First-principles data

| compound | space group | method | layer thickness z_max − z_min from atomic coordinates [Å] | bulk interlayer spacing [Å] | closest interlayer contact distance [Å] |
|---|---|---|---|---|---|
| MnPSe₄ | C2/m | r2SCAN+rVV10 | 2.83 | 5.98 | 3.73 |